First-principles data

## GeTaCSn (No. 156)
MACE-MPA-0 (machine-learned potential) results
unit cell volume (8 atoms): 148.7 Å³

## TiSn<sub>2</sub>As<sub>4</sub> (No. 12)
r²SCAN+rVV10 results
unit cell volume (Z = 12): 1847 Å³

## PtO<sub>2</sub> (No. 227)
r2SCAN results
unit cell volume: 668.6 Å³
number of formula units Z: 16
volume per atom: 13.93 Å³

## Cu3Si (Pm-3m)
r2SCAN results
unit cell volume (4 atoms): 46.52 Å³

## Ti<sub>2</sub>ZrVO<sub>8</sub> (No. 21)
PET-OMat-S (machine-learned potential) results
unit cell volume (24 atoms): 297.4 Å³

## SiC7 (Cm)
PBEsol results
unit cell volume: 109.4 Å³
number of atoms in the cell: 16

## SnSi<sub>3</sub> (No. 156)
LAK results
unit cell volume: 96.64 Å³
number of formula units Z: 1

## YLi<sub>5</sub> (No. 191)
PET-OMAD-S (machine-learned potential) results
unit cell volume: 131.8 Å³
number of formula units Z: 1

## InLiO (No. 123)
r2SCAN results
unit cell volume: 39.93 Å³
number of formula units Z: 1

## PtPdSe<sub>4</sub> (No. 12)
r²SCAN+D3(BJ)-ATM results
unit cell volume (12 atoms): 245.7 Å³

## Ni4LaSr (F-43m)
r2SCAN results
unit cell volume: 392.0 Å³
number of formula units Z: 4

## WMoS<sub>2</sub>Se<sub>2</sub> (No. 6)
r²SCAN+D3(BJ) results
unit cell volume: 231.3 Å³
number of formula units Z: 2
volume per atom: 19.27 Å³

## CsHgPo (No. 71)
r²SCAN+rVV10 results
unit cell volume: 503.0 Å³
number of formula units Z: 4
volume per atom: 41.92 Å³

## ZnMnSnO<sub>4</sub> (No. 91)
r²SCAN+U results
unit cell volume: 339.4 Å³
number of atoms in the cell: 28

## Zn<sub>7</sub>S<sub>2</sub>Se<sub>2</sub>Te<sub>3</sub> (No. 12)
r2SCAN results
unit cell volume: 571.6 Å³
number of formula units Z: 2

## SnGe<sub>5</sub>Si<sub>2</sub> (No. 8)
GFN1-xTB (tight binding) results
unit cell volume: 391.2 Å³
number of formula units Z: 2

## CsScS<sub>2</sub> (No. 194)
PET-MAD-S 1.6 (machine-learned potential) results
unit cell volume (Z = 2): 207.2 Å³

## CaRh2Si2 (I4/mmm)
r2SCAN results
unit cell volume (10 atoms): 166.1 Å³
volume per atom: 16.61 Å³

## Ti<sub>3</sub>Ir<sub>2</sub>NiGa<sub>2</sub>Si (No. 38)
PBEsol results
unit cell volume (18 atoms): 253.1 Å³
volume per atom: 14.06 Å³

## MgPbZn<sub>2</sub>Se<sub>4</sub> (No. 121)
r2SCAN results
unit cell volume (Z = 2): 435.4 Å³
volume per atom: 27.22 Å³

## V<sub>2</sub>InGe (No. 123)
PET-OMat-S (machine-learned potential) results
unit cell volume: 65.01 Å³
number of atoms in the cell: 4

## Nb<sub>3</sub>Sn (No. 221)
revPBE results
unit cell volume (Z = 1): 76.00 Å³
volume per atom: 19.00 Å³

## BeHgTe2 (I-42d)
r²SCAN+rVV10 results
unit cell volume (Z = 4): 443.0 Å³
volume per atom: 27.69 Å³

## MgZnAl<sub>4</sub>O<sub>8</sub> (No. 216)
PBEsol results
unit cell volume: 531.7 Å³
number of formula units Z: 4